Computed values

| Crystal | Symmetry | Method | Result |
|---|---|---|---|
| rhombohedral NaCa₄Ag₂Te₆ | R-3m, #166 | r²SCAN | unit cell volume (hexagonal axes) 1199 Å³; number of atoms in the cell 39 |
| AgCu3Pt2 | P3m1 | EAM (force field) | unit cell volume (Z = 1) 80.71 Å³ |